Simulation summary

Q: What does r²SCAN+U give for TlVS2O8 (No. 148)?
A: The mean V spin magnetic moment including the spin polarization it induces is 2 Bohr magnetons.